Computed values

Formula & Space group & System & Method & Result \\
\hline
Y$_{5}$CoPd$_{4}$ & P4/mmm & - & DFT-HSE06 & density of states N(E) averaged over approximately E$_{F}$ ± 0.2 eV 0.481 states/eV per atom; spin polarization around the Fermi energy -3.33 %; maximum local spin moment 1.723 μB \\
MnRu$_{3}$ & Pmmn & +1.2% biaxial strain in the (001) plane & DFT-PBEsol & density of states N(E) averaged over approximately E$_{F}$ ± 0.2 eV 0.938 states/eV per atom; energy difference ΔE with respect to the unstrained lattice 7.422 meV per atom; average of the two in-plane principal stresses (tension taken as positive) 7.776 GPa \\